Calculated properties

Al₃ZnZr₂ (101̄1) [R3̄m] was studied in RPBE (remark: on the Zr side of (10−11), with the saddle 1.43 eV below the gas), where its barrier to splitting gaseous CO2 in RPBE equals 0.00 eV.